{"compound": "GaIrSe3", "space_group": "P-3m1", "method": "r2SCAN+rVV10", "phonon mean free path at 50% cumulative lattice thermal conductivity at room temperature (BTE, r2SCAN) [nm]": 94.3, "fractional four-phonon contribution to the inverse lifetime of heat-carrying phonons at room temperature from Boltzmann transport theory at the r2SCAN level [%]": 6.0}
{"compound": "Cd3O2S", "space_group": "Cc", "method": "HSE06 with spin–orbit coupling", "undoped electrical conductivity over relaxation time at 600 K [×10¹⁸ per Ω m s]": 8.5e-05, "undoped electrical conductivity over relaxation time at 900 K [×10¹⁸ per Ω m s]": 0.0069}
{"compound": "Ba2SrWO6", "space_group": "C2/m", "method": "DFT (r2SCAN)", "K/μ": 3.01, "longitudinal sound velocity [km/s]": 4.94, "speed of sound (transverse waves) [km/s]": 2.37, "Debye sound velocity v_D [km/s]": 2.66, "Debye temp. [K]": 316, "amorphous limit of the lattice thermal conductivity [W/m-K]": 0.85}
{"compound": "SrIr2Al10", "space_group": "Cmcm", "method": "DFT (r2SCAN)", "unscreened Drude ħω_p [eV]": 2.61, "unscreened plasma energy (minimum over polarisation directions) [eV]": 2.47, "energy of the lowest plasmon mode [eV]": 16.69, "solar-weighted absorptance of an optically thick sample [%]": 41, "fraction of daylight transmitted by a 10-nm-thick film [%]": 12, "width of the hyperbolic frequency range [eV]": 0.00}